| Crystal | Space group | Theory | Result |
|---|---|---|---|
| CeFeGe3 | I4mm | CHGNet 0.3.0 (machine-learned potential) | volume of the unit cell (10 atoms) 181.6 Å³ |
| TiAl2BaO6 | C2/m | r²SCAN+rVV10 | conventional cell volume 266.4 Å³; number of atoms in the cell 20; volume per atom 13.32 Å³ |
| AlV4W | F-43m | HSE06 | volume of the conventional unit cell (24 atoms) 333.1 Å³ |
| Hf3GeSe7 | P-3 | r2SCAN | volume of the conventional unit cell (Z = 2) 568.9 Å³ |